Simulation summary

Calculations on cubic Co2 Mn1 Zn1 (Fm$\bar{3}$m) with HSE03 (remark: other calculations of this phase find no net moment) yield a magnetic moment per formula unit of 6.77 μB.
With LDA, we obtain for Mg2Ru3O8 (C2/m) (remark: other calculations of this phase find no net moment) a net moment per formula unit of 0.85 μB.